Task: estimate the r2SCAN result for Cs$_{2}$Ag$_{4}$CdFe$_{6}$F$_{26}$ (space group Cm, No. 8).
Answer: net magnetization μ₀M with unconstrained spin directions 0.00 T and net magnetisation per magnetic atom with non-collinear spins allowed 0.00 μ_B